Cd4Te3Se (space group P-43m) was studied in bond-order (force field), where its volume of the conventional unit cell equals 258.5 Å³ and its number of formula units Z equals 1. Within r2SCAN, MgIrIn (space group P4<sub>2</sub>/mnm) is found to have a volume of the conventional unit cell of 247.2 Å³ and a number of atoms in the cell of 12. rock-salt lithium hydride was studied in PBE, where its cell volume (Z = 4) equals 63.88 Å³ and its volume per atom equals 7.985 Å³. LiCeNSe (space group P4/nmm) was studied in r²SCAN+D4, where its unit cell volume equals 140.5 Å³ and its number of atoms in the cell equals 8. PbHgS<sub>2</sub> (space group R3m) was studied in LDA, where its conventional cell volume (hexagonal axes) equals 345.8 Å³ and its number of formula units Z equals 3. Within SevenNet-l3i5 (machine-learned potential), RbCuF3 (space group I4/mcm) is found to have a volume of the conventional unit cell of 301.4 Å³ and a number of formula units Z of 4. Zr2CoS4 (space group Cm) was studied in r2SCAN, where its volume of the conventional unit cell (Z = 2) equals 270.6 Å³. La3Ru2Cu4 (space group C2/m) was studied in PBEsol, where its conventional cell volume (18 atoms) equals 359.5 Å³ and its volume per atom equals 19.97 Å³. Within PBEsol, NaLaNi<sub>4</sub>Si<sub>2</sub> (space group P-6m2) is found to have a volume of the conventional unit cell (Z = 1) of 135.8 Å³. Within PET-OMAD-S (machine-learned potential), bismuth tetroxide (space group I4<sub>1</sub>/amd) is found to have a unit cell volume of 208.5 Å³, a number of atoms in the cell of 12 and a volume per atom of 17.37 Å³. Ba<sub>4</sub>Ga<sub>10</sub>Sn<sub>13</sub> (space group I-43m) was studied in r2SCAN, where its cell volume V (Z = 2) equals 1545 Å³ and its volume per atom equals 28.61 Å³. Within PBEsol+D3, calcium magnesium silicide (space group F-43m) is found to have a unit cell volume of 292.2 Å³ and a number of formula units Z of 4. Within PBEsol, Zn<sub>4</sub>OS<sub>3</sub> (space group Pmn2<sub>1</sub>) is found to have a volume of the conventional unit cell of 273.0 Å³, a number of atoms in the cell of 16 and a volume per atom of 17.06 Å³. Within LDA, K2TaNbS6 (space group P4/mmm) is found to have a cell volume of 217.8 Å³ and a number of atoms in the cell of 10. Within r2SCAN, Ti<sub>8</sub>MoWNi<sub>6</sub> (space group I4/mmm) is found to have a cell volume V of 448.5 Å³ and a number of atoms in the cell of 32. Cs2Cu2MgZnTe4 (space group C222) was studied in HSEsol, where its unit-cell volume equals 597.0 Å³, its number of atoms in the cell equals 20 and its volume per atom equals 29.85 Å³. Within PBEsol, Zn2STe (space group I-42d) is found to have a unit cell volume of 370.9 Å³ and a number of atoms in the cell of 16. Within PET-MAD-S 1.6 (machine-learned potential), NbMoN<sub>2</sub> (space group Cm) is found to have a cell volume V of 250.5 Å³, a number of atoms in the cell of 24 and a volume per atom of 10.44 Å³. Within r²SCAN+rVV10, Y4Ni3Bi8 (space group P-42m) is found to have a volume of the unit cell of 375.8 Å³ and a number of formula units Z of 1. Within r²SCAN+rVV10, C<sub>11</sub>H<sub>10</sub>Cl<sub>2</sub>N<sub>4</sub>OZn (space group Fdd2) is found to have a cell volume V (Z = 8) of 2765 Å³ and a volume per atom of 11.92 Å³. ZrMnRh<sub>2</sub> (space group P4/mmm) was studied in r2SCAN, where its volume of the unit cell equals 63.12 Å³ and its number of formula units Z equals 1. Cs<sub>2</sub>AcF<sub>6</sub> (space group P-62m) was studied in r2SCAN, where its volume of the unit cell equals 187.1 Å³ and its number of formula units Z equals 1. Within vdW-DF3-opt2, cubic antiperovskite Ni<sub>3</sub>InC is found to have a unit cell volume (Z = 1) of 56.83 Å³. Within rev-vdW-DF2, alpha-germanium monoselenide (space group Pnma) is found to have a cell volume V (Z = 4) of 187.5 Å³ and a volume per atom of 23.44 Å³. Within PBE0, BeP2O6 (space group P43212) is found to have a cell volume (Z = 4) of 432.4 Å³ and a volume per atom of 12.01 Å³. Within PBEsol, AgAu<sub>3</sub>In<sub>4</sub>O<sub>8</sub> (space group Imm2) is found to have a cell volume V of 469.2 Å³ and a number of atoms in the cell of 32. Within PBEsol, cobalt monoselenide (space group P6<sub>3</sub>/mmc) is found to have a volume of the conventional unit cell of 55.69 Å³, a number of formula units Z of 2 and a volume per atom of 13.92 Å³. Within r²SCAN+D3(BJ), C<sub>2</sub>H<sub>6</sub>Hg (space group P2<sub>1</sub>/c) is found to have a unit-cell volume of 377.5 Å³ and a number of atoms in the cell of 36. Within r2SCAN, Rb<sub>7</sub>CaLu<sub>6</sub>F<sub>27</sub> (space group Immm) is found to have a unit cell volume (Z = 2) of 1623 Å³. Within r²SCANh, L12 FePd3 (space group Pm-3m) is found to have a volume of the unit cell (4 atoms) of 57.44 Å³. AgCuIn (space group P3m1) was studied in PBEsol, where its volume of the unit cell (Z = 1) equals 49.62 Å³. ScTi<sub>4</sub>Cl<sub>10</sub> (space group P1) was studied in r²SCAN+U+rVV10, where its cell volume V (Z = 1) equals 340.2 Å³.